compound & space group & method & resistivity temperature coefficient α at 300 K [% per K] & volume resistivity at 77 K [μΩ cm] & electrical resistivity ρ at 300 K of a 8 nm wire oriented along the most favourable of the three axes [μΩ cm] & current-weighted carrier mean free path ℓ (300 K) [nm] & Drude scattering time τ at 300 K [fs] & electronic contribution to the thermal conductivity at 300 K (Wiedemann–Franz law) [W m-1 K-1] \\
\hline
Ir3MoTi4 & No. 139 & PBEsol + spin-orbit coupling & 0.37 & 6.1 & 46 & 4.1 & 9.8 & 19 \\
MgPtZn2 & No. 139 & DFT-r2SCAN & 0.35 & 1.6 & 19 & 17 & 14 & 94 \\
C4Ta3Zr & No. 221 & PBEsol + spin-orbit coupling & 0.41 & 2.4 & 23 & 5.3 & 5.8 & 43 \\
AuBaGe3 & No. 107 & DFT-r2SCAN & 0.35 & 3.8 & 29 & 10 & 9.8 & 35 \\